Simulation summary

[r²SCAN+D3(BJ)] orthorhombic Hg₄STe₃ in Fmm2: conventional cell volume = 1038 Å³, number of formula units Z = 4, volume per atom = 32.43 Å³
[rev-vdW-DF2] rhombohedral La₂CBr₂ in R3̄m: conventional cell volume (hexagonal axes, 15 atoms) = 419.7 Å³
[GGA-PBEsol] monoclinic Au₅Bi in P2/m: conventional cell volume (6 atoms) = 113.2 Å³, volume per atom = 18.86 Å³
[r²SCAN+D3(BJ)] monoclinic PtNb₂S₄Se₂ in C2/m: conventional cell volume = 362.6 Å³, number of atoms in the cell = 18
[r²SCAN] NaScGe₂O₆ pyroxene: conventional cell volume (40 atoms) = 496.7 Å³, volume per atom = 12.42 Å³
[r²SCAN] cubic ScPdCuZn in F4̄3m: conventional cell volume (Z = 4) = 243.4 Å³, volume per atom = 15.21 Å³
[DFT-LDA] orthorhombic CdCl₂ in Pnnm: conventional cell volume = 140.9 Å³, number of atoms in the cell = 6
[PBE+D3(BJ)] orthorhombic Al₂B₂N₂AsP in Pmm2: conventional cell volume = 116.1 Å³, number of atoms in the cell = 8
[r²SCAN] hexagonal TiGa₆ in P6₃/mmc: conventional cell volume = 237.3 Å³, number of atoms in the cell = 14, volume per atom = 16.95 Å³
[HSE06+D3] tetragonal ThP₂S₆ in P4₂/m: conventional cell volume (18 atoms) = 446.6 Å³
[HISS] tetragonal Mn₂NiSn in P4/mmm (remark: doubtful: it relaxed to a cell whose proportions differ from the given one's by over 8%): conventional cell volume (4 atoms) = 69.00 Å³
[GGA-PBEsol] rhombohedral CrNi₃ in R3̄m: conventional cell volume (hexagonal axes) = 383.0 Å³, number of atoms in the cell = 36
[HSE] orthorhombic CaIrPb₂ in Cmcm: conventional cell volume = 385.7 Å³, number of atoms in the cell = 16, volume per atom = 24.11 Å³
[r²SCAN] tetragonal FeZn in P4/nmm: conventional cell volume = 51.16 Å³, number of formula units Z = 2
[GGA-PBE] trigonal CsInI₂ in P3̄m1: conventional cell volume (Z = 1) = 207.2 Å³
[r²SCAN] orthorhombic ScGaS₃ in Cmc2₁: conventional cell volume = 450.6 Å³, number of atoms in the cell = 20
[r²SCAN] Li3PO4 in I-42m: conventional cell volume = 152.9 Å³, number of formula units Z = 2, volume per atom = 9.558 Å³
[GGA-PBEsol] trigonal Hf₃W₃Zr₂C₄ in P3m1: conventional cell volume = 174.2 Å³, number of atoms in the cell = 12
[GGA-PBEsol] monoclinic Co₂NiCu in C2/m: conventional cell volume (8 atoms) = 84.94 Å³, volume per atom = 10.62 Å³
[GGA-PBE] B19 MoIr in Pmma: conventional cell volume (Z = 2) = 59.84 Å³
[GGA-PBE] trigonal RhCuAl in P3m1: conventional cell volume = 41.28 Å³, number of atoms in the cell = 3, volume per atom = 13.76 Å³
[GGA-PBE] orthorhombic YFe₂NiGa₆ in Pmmn: conventional cell volume (Z = 2) = 320.4 Å³, volume per atom = 16.02 Å³
[r²SCAN] monoclinic Li₂HfS₃ in C2/m: conventional cell volume (24 atoms) = 427.0 Å³
[MACE-MPA-0 (machine-learned potential)] tetragonal NaBiS₂ in P4/mmm: conventional cell volume = 93.73 Å³, number of atoms in the cell = 4